DFT (LDA) run on STeZn2 (Pmc21) (remark: doubtful: it includes the strain energy of another functional's geometry) finished: mixing energy relative to ZnS and ZnTe in the P63mc structure = 42.99 meV per atom